First-principles data

Calculations on Sc2Co3Pt [R-3m] with r²SCAN yield a reflectance at a wavelength of 450 nm of 54 %, a reflectance at a wavelength of 550 nm of 59 %, a reflectance at a wavelength of 633 nm of 63 % and a reflectance at a wavelength of 650 nm of 63 %. With r²SCAN, we obtain for Dy2BiO2 [I4/mmm] a reflectance at a wavelength of 450 nm of 16 %, a reflectance at a wavelength of 550 nm of 45 %, a reflectance at a wavelength of 633 nm of 65 % and a reflectance at a wavelength of 650 nm of 66 %. With r²SCAN, we obtain for La3Rh2 [P-3m1] a reflectance at a wavelength of 450 nm of 48 %, a reflectance at a wavelength of 550 nm of 50 %, a reflectance at a wavelength of 633 nm of 50 % and a reflectance at a wavelength of 650 nm of 50 %. Calculations on Y2Rh3Au [R-3m] with r²SCAN yield a reflectance at a wavelength of 450 nm of 58 %, a reflectance at a wavelength of 550 nm of 63 %, a reflectance at a wavelength of 633 nm of 60 % and a reflectance at a wavelength of 650 nm of 60 %. With r²SCAN, we obtain for Nb4SnGeB2 [P-6m2] a reflectance at a wavelength of 450 nm of 50 %, a reflectance at a wavelength of 550 nm of 46 %, a reflectance at a wavelength of 633 nm of 44 % and a reflectance at a wavelength of 650 nm of 45 %. With r²SCAN, we obtain for Pd4Pt5Sn4 [I4/m] a reflectance at a wavelength of 450 nm of 50 %, a reflectance at a wavelength of 550 nm of 53 %, a reflectance at a wavelength of 633 nm of 57 % and a reflectance at a wavelength of 650 nm of 58 %. With r²SCAN, we obtain for Sr2NiRhGa4 [Amm2] a reflectance at a wavelength of 450 nm of 37 %, a reflectance at a wavelength of 550 nm of 50 %, a reflectance at a wavelength of 633 nm of 60 % and a reflectance at a wavelength of 650 nm of 62 %. Calculations on Mg4Au5Al [P4/mmm] with r²SCAN yield a reflectance at a wavelength of 450 nm of 87 %, a reflectance at a wavelength of 550 nm of 87 %, a reflectance at a wavelength of 633 nm of 86 % and a reflectance at a wavelength of 650 nm of 86 %. Calculations on Ca3In2Ga9 [Immm] with r²SCAN yield a reflectance at a wavelength of 450 nm of 67 %, a reflectance at a wavelength of 550 nm of 65 %, a reflectance at a wavelength of 633 nm of 64 % and a reflectance at a wavelength of 650 nm of 63 %. Calculations on Ta5Ru6Ge [Immm] with r²SCAN yield a reflectance at a wavelength of 450 nm of 54 %, a reflectance at a wavelength of 550 nm of 54 %, a reflectance at a wavelength of 633 nm of 55 % and a reflectance at a wavelength of 650 nm of 55 %. Calculations on LiMgPdSb [F-43m] with r²SCAN yield a reflectance at a wavelength of 450 nm of 51 %, a reflectance at a wavelength of 550 nm of 46 %, a reflectance at a wavelength of 633 nm of 44 % and a reflectance at a wavelength of 650 nm of 43 %. Calculations on ordered SrGa1.5Al2.5 [P-4m2] with r²SCAN yield a reflectance at a wavelength of 450 nm of 65 %, a reflectance at a wavelength of 550 nm of 60 %, a reflectance at a wavelength of 633 nm of 59 % and a reflectance at a wavelength of 650 nm of 58 %. Calculations on Ba2MgAu3Zn4 [P-4m2] with r²SCAN yield a reflectance at a wavelength of 450 nm of 58 %, a reflectance at a wavelength of 550 nm of 65 %, a reflectance at a wavelength of 633 nm of 70 % and a reflectance at a wavelength of 650 nm of 69 %. With r²SCAN, we obtain for Ag3Zn7 [C2/m] a reflectance at a wavelength of 450 nm of 77 %, a reflectance at a wavelength of 550 nm of 77 %, a reflectance at a wavelength of 633 nm of 78 % and a reflectance at a wavelength of 650 nm of 78 %. With r²SCAN, we obtain for Sc4Al3Ge [Pmm2] a reflectance at a wavelength of 450 nm of 44 %, a reflectance at a wavelength of 550 nm of 43 %, a reflectance at a wavelength of 633 nm of 47 % and a reflectance at a wavelength of 650 nm of 47 %. With r²SCAN, we obtain for Ni5Al3Ge2 [Cmcm] a reflectance at a wavelength of 450 nm of 42 %, a reflectance at a wavelength of 550 nm of 44 %, a reflectance at a wavelength of 633 nm of 48 % and a reflectance at a wavelength of 650 nm of 49 %. With r²SCAN, we obtain for ordered LaIn1.5Ga0.5 [Fmmm] a reflectance at a wavelength of 450 nm of 48 %, a reflectance at a wavelength of 550 nm of 43 %, a reflectance at a wavelength of 633 nm of 46 % and a reflectance at a wavelength of 650 nm of 47 %. Calculations on NiRh [C2/m] with r²SCAN yield a reflectance at a wavelength of 450 nm of 71 %, a reflectance at a wavelength of 550 nm of 71 %, a reflectance at a wavelength of 633 nm of 73 % and a reflectance at a wavelength of 650 nm of 73 %. Calculations on Fe2WGa [Fm-3m] with r²SCAN yield a reflectance at a wavelength of 450 nm of 52 %, a reflectance at a wavelength of 550 nm of 52 %, a reflectance at a wavelength of 633 nm of 53 % and a reflectance at a wavelength of 650 nm of 53 %. Calculations on Zr5Ge2Sb [I4/mcm] with r²SCAN yield a reflectance at a wavelength of 450 nm of 43 %, a reflectance at a wavelength of 550 nm of 45 %, a reflectance at a wavelength of 633 nm of 47 % and a reflectance at a wavelength of 650 nm of 47 %. With r²SCAN, we obtain for HfTaN2 [Pbcm] a reflectance at a wavelength of 450 nm of 37 %, a reflectance at a wavelength of 550 nm of 34 %, a reflectance at a wavelength of 633 nm of 33 % and a reflectance at a wavelength of 650 nm of 40 %. Calculations on TiIrZn [Cmcm] with r²SCAN yield a reflectance at a wavelength of 450 nm of 49 %, a reflectance at a wavelength of 550 nm of 47 %, a reflectance at a wavelength of 633 nm of 47 % and a reflectance at a wavelength of 650 nm of 47 %. Calculations on Sc6NiBi2 [P-62m] with r²SCAN yield a reflectance at a wavelength of 450 nm of 42 %, a reflectance at a wavelength of 550 nm of 40 %, a reflectance at a wavelength of 633 nm of 41 % and a reflectance at a wavelength of 650 nm of 41 %. With r²SCAN, we obtain for CrNi6Al [P4/mmm] a reflectance at a wavelength of 450 nm of 64 %, a reflectance at a wavelength of 550 nm of 69 %, a reflectance at a wavelength of 633 nm of 69 % and a reflectance at a wavelength of 650 nm of 69 %. With r²SCAN, we obtain for La2Ag3InGa4 [P-4m2] a reflectance at a wavelength of 450 nm of 52 %, a reflectance at a wavelength of 550 nm of 52 %, a reflectance at a wavelength of 633 nm of 56 % and a reflectance at a wavelength of 650 nm of 56 %. With r²SCAN, we obtain for Ca4AgIn3 [P4/mmm] a reflectance at a wavelength of 450 nm of 51 %, a reflectance at a wavelength of 550 nm of 55 %, a reflectance at a wavelength of 633 nm of 67 % and a reflectance at a wavelength of 650 nm of 68 %. Calculations on Ho7Co6Sn23 [P-3m1] with r²SCAN yield a reflectance at a wavelength of 450 nm of 58 %, a reflectance at a wavelength of 550 nm of 59 %, a reflectance at a wavelength of 633 nm of 60 % and a reflectance at a wavelength of 650 nm of 60 %. Calculations on TcBe8Al3 [P3m1] with r²SCAN yield a reflectance at a wavelength of 450 nm of 58 %, a reflectance at a wavelength of 550 nm of 56 %, a reflectance at a wavelength of 633 nm of 53 % and a reflectance at a wavelength of 650 nm of 54 %. With r²SCAN, we obtain for SrRuIrAs2 [I-4m2] a reflectance at a wavelength of 450 nm of 41 %, a reflectance at a wavelength of 550 nm of 42 %, a reflectance at a wavelength of 633 nm of 46 % and a reflectance at a wavelength of 650 nm of 46 %. Calculations on TaW5 [C2/m] with r²SCAN yield a reflectance at a wavelength of 450 nm of 52 %, a reflectance at a wavelength of 550 nm of 54 %, a reflectance at a wavelength of 633 nm of 57 % and a reflectance at a wavelength of 650 nm of 57 %. Calculations on La2Cu3Zn4Al [P-4m2] with r²SCAN yield a reflectance at a wavelength of 450 nm of 58 %, a reflectance at a wavelength of 550 nm of 55 %, a reflectance at a wavelength of 633 nm of 58 % and a reflectance at a wavelength of 650 nm of 60 %. With r²SCAN, we obtain for ScHfPd4 [C2/m] a reflectance at a wavelength of 450 nm of 36 %, a reflectance at a wavelength of 550 nm of 38 %, a reflectance at a wavelength of 633 nm of 40 % and a reflectance at a wavelength of 650 nm of 41 %.